Calculated properties

According to HSE, K3CeAc2O6 in C2/m, monoclinic has a calculated smallest direct gap of 2.57 eV.

At the r2SCAN+SOC level, a (110)-oriented Zr3Au surface in P4/mmm, tetragonal (slab thickness = 6.8 Å) shows a vacuum work function of 3.83 eV.

At the r²SCAN level, CdPtSn in F-43m, cubic (lattice fixed to that of MgPtSn) shows a mean NN distance of 2.727 Å and a ⟨dNN⟩ (Cd site, 4-fold coordination) of 2.727 Å.

At the r²SCAN level, non-crystalline ZrTiGaAlOx (Zr:Ti:Ga:Al = 48:21:16:15) (remark: a learned potential made the glass) shows a static k value of 18.259.

At the r²SCAN level, Ta2VCo2Ni in C2/m, monoclinic shows a lowest q = 0 optical phonon frequency ν_opt (minus sign if imaginary) of 108.6 1/cm.

At the r2SCAN+rVV10 level, Eu4AsS3 in I4/mmm, tetragonal shows a calculated band gap of the insulating spin channel of 1.01 eV.

At the r²SCAN level, HfTaSi2As2 in P4mm, tetragonal (remark: metallic, and in good metals electrons carry most of the heat) shows a bulk modulus divided by modulus of rigidity of 1.54, a longitudinal sound velocity of 5.48 km s⁻¹, a S-wave velocity VS of 3.23 km s⁻¹, an average speed of sound of 3.58 km s⁻¹, a Debye temperature (ΘD) of 416 K and a κph,min of 1.0 W/m·K.

At the r2SCAN with spin–orbit coupling level, Tl2PtCl6 (thallous chloroplatinate) in Fm-3m, cubic shows a 900 K conductivity-to-relaxation-time ratio (undoped) of 0.00086 ×10¹⁸ per Ω m s.

At the r2SCAN and r2SCAN+rVV10 level, CsSb (cesium monoantimonide) in P212121, orthorhombic shows a high-frequency dielectric constant ε∞ of 6.86, a phonon contribution to the static permittivity of 3.02, an index of refraction of 2.62, a birefringence of 0.807, a sub-gap reflectivity R of 0.200 and an electronic contribution to the polarizability of 14.6 Å³ per formula unit.

According to r²SCAN, YRu2Al2B in P4/mmm, tetragonal has a plasma energy of 3.86 eV, a vF,rms of 4.69 ×10⁵ m/s, an interconnect figure of merit ρλ of 16.5 ×10⁻¹⁶ Ω m², an ωp,min of 3.66 eV, a maximum Drude plasma frequency of 4.22 eV and a ρλ product along the best axis of 15.2 ×10⁻¹⁶ Ω m².

According to r2SCAN with spin–orbit coupling, ScWMn4 in F-43m, cubic has a magnetocrystalline anisotropy K of 5.46 MJ/m³ and an E_MCA of 0.75 meV per magnetic atom.

At the rVV10 level, Sn2ZrF8 in C2/m (-1.2% biaxial strain in the (001) plane) shows a calculated band gap Eg of 3.67 eV.